AlInSc2N4 [P3m1, No. 156] by SevenNet-0 (machine-learned potential) => unit-cell volume 111.7 Å³, number of formula units Z 1
CaGaTeO5 [C2/c] by r²SCAN => unit cell volume (32 atoms) 429.4 Å³
Pt3STe5 [R3, No. 146] by r2SCAN+D3(BJ) => conventional cell volume (hexagonal axes) 644.7 Å³, number of atoms in the cell 27, volume per atom 23.88 Å³
CdHgSeS [Pmm2, No. 25] by Stillinger-Weber (force field) => conventional cell volume (4 atoms) 105.6 Å³, volume per atom 26.41 Å³
D022 Al3V by r2SCAN+D3 => unit-cell volume (8 atoms) 113.5 Å³
Mo3VTlS8 [P6_3/mmc, No. 194] by r2SCAN+rVV10 => conventional cell volume (26 atoms) 574.1 Å³
Zn2NaRbAs2 [P-3m1, No. 164] by r²SCAN => conventional cell volume 148.5 Å³, number of atoms in the cell 6
Ir2RhTa [P4/mmm, No. 123] by GGA-PBEsol => volume of the conventional unit cell 58.07 Å³, number of atoms in the cell 4, volume per atom 14.52 Å³